Computed values

Task: estimate the r2SCAN, harmonic, at constant volume result for InAlAs2 (P-4m2).
Answer: constant-volume heat capacity at 298 K (r2SCAN, harmonic approximation) 91.6 J/(mol K)

Q: What does r2SCAN, harmonic, at constant volume give for Al2TiO5 (aluminum titanate) (C2/c)?
A: The constant-volume heat capacity at 298 K (r2SCAN, harmonic approximation) is 135.2 J/(mol K).
Measurements on Al2TiO5 (Cmcm) find a heat capacity of 136.4 J/(mol K) (298 K).

Task: estimate the r2SCAN+rVV10, harmonic, at constant volume result for AgCsSe (P6_3/mmc).
Answer: constant-volume heat capacity at 298 K (r2SCAN, harmonic approximation) 73.5 J/(mol K)

Q: What does r2SCAN, harmonic, at constant volume give for MnPd2 (Pnma)?
A: The constant-volume heat capacity at 298 K (r2SCAN, harmonic approximation) is 71.4 J/(mol K).